Formula  Space group  Method  Hyperbolic bandwidth [eV]  Mean imaginary dielectric constant ε₂ due to interband transitions at wavelengths of 800 to 2500 nm
tetragonal LaRhCuP2  I-4m2  r²SCAN  0.00  26